Calculated properties

formula & space group & theory & remark & total magnetic moment [μB per formula unit] \\
\hline
CaNiMnO₄ & Pmc2₁ & r2SCAN+U & - & 0.00 \\
YFeGeH & P4/nmm & DFT (r2SCAN) & - & 0.00 \\
LaCr3Sn & P21/m & DFT (r2SCAN) & - & 0.1 \\
Ba₃LaMn₂O₈ & Amm2 & DFT (r2SCAN) & - & 7.0 \\
RuFeCoGa & P42/mmc & DFT-PBEsol & another spin order may be lower & 4.23 \\
SrCaCrNbO₆ & Pc & r2SCAN+U & - & 0.00 \\
Zr₄MnFe₃ & P4/mmm & DFT (r2SCAN) & - & 4.95 \\
Ba₃SnS₅ & I4/mcm & HSEsol & - & 0.00 \\
Nb₂Co₃Si & P6₃/mmc & DFT (r2SCAN) & the magnetic order is undecided & 0.00 \\
NiPt & R-3m & DFT-PBE & - & 1.02 \\
SnTa₂O₆ & Pbcn & hybrid DFT (HSE06) & - & 0.00 \\
Y₆Fe₉Co₄Sb & I4/mcm & DFT (r2SCAN) & the magnetic order is undecided & 0.00 \\
TiMo₃Mn₂B₄ & Amm2 & DFT (r2SCAN) & - & 0.00 \\
LaIrSi2 & Cmcm & DFT (r2SCAN) & - & 0.00 \\
ScHfFe₃Al & P6₃mc & DFT (r2SCAN) & - & 0.00 \\
orthorhombic indium molybdate & - & PBE0 & - & 0.00 \\
Sr₄Ag₂C₆Se₅ & P321 & r2SCAN+rVV10 & - & 0.00 \\
CoNiZnSn & P4mm & DFT-PBE & another spin order may be lower & 0.76 \\
Ga₄SbAs₃ & P4̄3m & r2SCAN+rVV10 & - & 0.00 \\
Li₂FeO₃ & P2₁/c & r2SCAN+U & - & 0.00 \\
HfTi₃O₅ & Cc & r2SCAN+U & - & 0.00 \\
Y₃N & C2/m & DFT (r2SCAN) & - & 0.00 \\
BaCoAuP & P4/nmm & DFT (LDA) & - & 0.34 \\
Ca₂NiH₅ & Pmn2₁ & DFT (r2SCAN) & - & 0.00 \\
LaAsOSe₂ & P2₁/m & DFT (r2SCAN) & - & 0.00 \\
LuRhCu₄ & F4̄3m & DFT (r2SCAN) & - & 0.00 \\
CrNb₉O₇ & P4/mmm & DFT (r2SCAN) & - & 0.00 \\
Fe₂Zn₄GeSi & P3̄m1 & DFT-PBE & another spin order may be lower & 0.6 \\
FeNiPt₂ & P4/mmm & DFT (r2SCAN) & - & 4.8 \\
BaCaRuAlO₆ & F4̄3m & hybrid DFT (HSE06) & not the ground state & 3.0 \\
LiPt₃AlSi₅ & Imm2 & DFT (r2SCAN) & - & 0.00 \\
NaBa2B17C & P4mm & DFT (r2SCAN) & - & 0.00 \\